First-principles data

With r2SCAN+U, we obtain for YCrUO6 (P-31c) an electron density-of-states effective mass of 30 mₑ, an effective density of states at the conduction band edge at 300 K of 4.1e+21 per cm³, a ΔE to next CB (same spin) of 0.00 eV, a m_h of 11 mₑ, a density-of-states mass m_d* for holes of 8.9 mₑ and an effective density of states in the valence band at 300 K of 6.7e+20 per cm³.